Calculated properties

Crystal; Symmetry; Theory; Result
tin dioxide; P4₂/nmc; rigid-ion Morse (force field); unit-cell volume (6 atoms) 70.58 Å³
FeMg₂TaO₆; Fm-3m; PBEsol; "unit-cell volume 434.9 Å³; number of formula units Z 4; volume per atom 10.87 Å³"